Simulation summary

When alpha-magnesium pyrovanadate [No. 14] is calculated with DFT-HSE06, the softest optical mode frequency at q = 0 (negative if unstable) is 118.7 cm^-1.
When rhombohedral IrLiTe2 [No. 166] is calculated with DFT-PBEsol, the softest optical mode frequency at q = 0 (negative if unstable) is 93.85 cm^-1.
When monoclinic scandium oxide (uniaxial strain ∥ [001]: -1.5%) is calculated with DFT-r2SCAN, the softest optical mode frequency at q = 0 (negative if unstable) is 122.9 cm^-1, the ε_∞ (isotropic average) is 4.626 and the long-wavelength refractive index n_∞ averaged over polarisation directions is 2.151. Experimentally, unstrained Sc2O3 (Ia-3) has an electronic permittivity of 3.96 (square of refractive index). Experimentally, unstrained Sc2O3 (phase not stated) has a refractive index of 1.994 (at 589 nm, only one index listed).
When monoclinic Cu2HgS5Sc2 [No. 8] is calculated with MACE-MPA-0 (machine-learned potential), the softest optical mode frequency at q = 0 (negative if unstable) is 24.29 cm^-1.
When tetragonal CdF2I2Rb2 [No. 139] ((001) biaxial strain, ε = -0.5%) is calculated with DFT-r2SCAN, the softest optical mode frequency at q = 0 (negative if unstable) is 39.58 cm^-1, the ε_∞ (isotropic average) is 3.119, the long-wavelength refractive index n_∞ averaged over polarisation directions is 1.766 and the Δn (n_e − n_o) is 0.140.
We ran DFT-r2SCAN on monoclinic ordered Ge0.875Si0.125 [No. 8] ([100]–[010] shear strain: +4.5%) and found that its softest optical mode frequency at q = 0 (negative if unstable) is 66.06 cm^-1.
We ran DFT-PBEsol on triclinic Ag3CuSe6Si2 [No. 1] (P = 1.5 GPa) and found that its softest optical mode frequency at q = 0 (negative if unstable) is 25.55 cm^-1.
We ran CHGNet 0.3.0 (machine-learned potential) on orthorhombic cobalt metagermanate (CoGeO3) [No. 63] (remark: not the ground state) and found that its softest optical mode frequency at q = 0 (negative if unstable) is -130.5 cm^-1.